With rev-vdW-DF2, we obtain for tetragonal SnCdO2 [P4mm, #99] a volume of the unit cell (Z = 1) of 73.63 Å³ and a volume per atom of 18.41 Å³.
With PBE, we obtain for tetragonal PdO [P42/mmc, #131] a cell volume of 52.11 Å³ and a number of atoms in the cell of 4.
Calculations on monoclinic TlGaAl2 [P2/m, #10] with MACE-MPA-0 (machine-learned potential) yield a conventional cell volume (4 atoms) of 84.76 Å³.
With HSE06+D3, we obtain for SbAsTe3 [C2/m] a unit-cell volume (Z = 4) of 573.6 Å³ and a volume per atom of 28.68 Å³.
Calculations on orthorhombic Sc4P3S [Cmmm, #65] with SevenNet-l3i5 (machine-learned potential) yield a cell volume (Z = 2) of 297.2 Å³.
Calculations on CsRbPdS2 [Imm2] with PET-MAD-S 1.6 (machine-learned potential) yield a cell volume V (Z = 2) of 278.6 Å³ and a volume per atom of 27.86 Å³.
Calculations on monoclinic Y2ScAlN4 [Cm, #8] with PBE yield a cell volume V (16 atoms) of 243.7 Å³ and a volume per atom of 15.23 Å³.
Calculations on tetragonal Ir2Ni4In2BC [I4/mmm, #139] with HSE06 yield a volume of the conventional unit cell (Z = 2) of 248.4 Å³.
With rev-vdW-DF2, we obtain for HfSnS4 [C2/m] a cell volume V (12 atoms) of 276.1 Å³.
With HSE06, we obtain for rhombohedral Pd6TeS5 [R32, #155] a unit-cell volume (hexagonal axes, 36 atoms) of 616.0 Å³ and a volume per atom of 17.11 Å³.
With PBEsol, we obtain for Fr2Na3I2Br3 [C2/m] a cell volume (20 atoms) of 762.5 Å³.
Calculations on orthorhombic C3Si5 [Amm2, #38] with PBEsol yield a conventional cell volume (Z = 2) of 195.6 Å³.
With PBEsol, we obtain for orthorhombic RuBi2 [Pnnm, #58] a unit-cell volume of 141.1 Å³ and a number of formula units Z of 2.
Calculations on trigonal MgGeN2 [P3m1, #156] with PBEsol yield a cell volume of 47.92 Å³, a number of atoms in the cell of 4 and a volume per atom of 11.98 Å³.
With PET-OMat-S+D3(BJ) (machine-learned potential), we obtain for monoclinic Sb4SeS3Te2 [Pm, #6] a unit cell volume of 267.6 Å³ and a number of formula units Z of 1.
With vdW-DF3-opt1, we obtain for orthorhombic Ti3Ga5 [Pmmm, #47] a unit-cell volume of 121.9 Å³ and a number of formula units Z of 1.
Calculations on tetragonal Lu2Si4TaNbO16 [P-4m2, #115] with MACE-MPA-0 (machine-learned potential) yield a unit cell volume of 266.9 Å³ and a number of formula units Z of 1.
Calculations on VNi6In [P4/mmm] with LDA yield a unit cell volume (Z = 1) of 90.00 Å³.
Calculations on Ba4Zr3SnO12 [P4/mmm] with rigid-ion Morse (force field) yield a unit cell volume (Z = 1) of 292.1 Å³.
Calculations on CsSmMgTe3 [Cmcm] with r2SCAN+rVV10 yield a unit-cell volume (24 atoms) of 910.1 Å³.
With PBEsol, we obtain for tetragonal RbK2AgO2 [I4/mmm, #139] a unit cell volume of 271.4 Å³ and a number of atoms in the cell of 12.
Calculations on SrCaAl2 [Amm2] with HSE06 yield a unit-cell volume of 242.6 Å³ and a number of formula units Z of 2.
With PBEsol, we obtain for orthorhombic Ca2PdO4 [Cmmm, #65] a conventional cell volume of 197.9 Å³ and a number of atoms in the cell of 14.
With r²SCAN, we obtain for rhombohedral Fe3Pd [R-3m, #166] a unit cell volume (hexagonal axes, 12 atoms) of 154.7 Å³.